Computed values

formula	space group	method	a-axis lattice constant [Å]	lattice constant b [Å]	c lattice constant [Å]	density [g/cm3]	nearest-neighbor distance averaged over all atoms [Å]
Ca3PbSe4	No. 47	DFT-r2SCAN	4.239	6.011	8.517	4.923	2.977